Computed values

## Ca$_2$MgCu$_4$Ge$_3$ (P-4m2)
r²SCAN results
Re(ε) at 633 nm: -7.2
dielectric loss factor ε″ at 633 nm wavelength: 10

## Pd$_5$SnSi (P4/mmm)
r²SCAN results
Re(ε) at 633 nm: -7.7
dielectric loss factor ε″ at 633 nm wavelength: 20

## Pd$_3$Al$_7$ (Im-3m)
r²SCAN results
Re(ε) at 633 nm: 2.2
dielectric loss factor ε″ at 633 nm wavelength: 26

## Mg$_2$Rh$_{12}$B$_7$ (P-6)
r²SCAN results
Re(ε) at 633 nm: -2.1
dielectric loss factor ε″ at 633 nm wavelength: 27

## La$_2$PtGe (P2$_1$/m)
r²SCAN results
Re(ε) at 633 nm: 0.38
dielectric loss factor ε″ at 633 nm wavelength: 19

## CaAg$_{10}$In$_2$ (Fmmm)
r²SCAN results
Re(ε) at 633 nm: -19
dielectric loss factor ε″ at 633 nm wavelength: 9.8

## Sr$_2$Pt$_8$As (Amm2)
r²SCAN results
Re(ε) at 633 nm: -8.1
dielectric loss factor ε″ at 633 nm wavelength: 24

## Mg$_2$In$_5$ (C2/c)
r²SCAN results
Re(ε) at 633 nm: -41
dielectric loss factor ε″ at 633 nm wavelength: 13

## YTaCo$_2$ (P4/mmm)
r²SCAN results
Re(ε) at 633 nm: 9.7
dielectric loss factor ε″ at 633 nm wavelength: 23

## BaSrRhP (Amm2)
r2SCAN+rVV10 results
Re(ε) at 633 nm: 11
dielectric loss factor ε″ at 633 nm wavelength: 21

## TiTa$_2$Pt (Ama2)
r²SCAN results
Re(ε) at 633 nm: -5.3
dielectric loss factor ε″ at 633 nm wavelength: 38

## EuPtH$_6$ (R-3m)
r²SCAN results
Re(ε) at 633 nm: 4.7
dielectric loss factor ε″ at 633 nm wavelength: 0.75

## ZrBe$_5$ (P6/mmm)
r²SCAN results
Re(ε) at 633 nm: 5.5
dielectric loss factor ε″ at 633 nm wavelength: 18

## HfTcRhSn (F-43m)
r²SCAN results
Re(ε) at 633 nm: 15
dielectric loss factor ε″ at 633 nm wavelength: 25

## SmScGe (I4/mmm)
r²SCAN results
Re(ε) at 633 nm: 5.1
dielectric loss factor ε″ at 633 nm wavelength: 21

## Y4SnTe3 (Cmmm)
r2SCAN+rVV10 results
Re(ε) at 633 nm: 5.5
dielectric loss factor ε″ at 633 nm wavelength: 8.2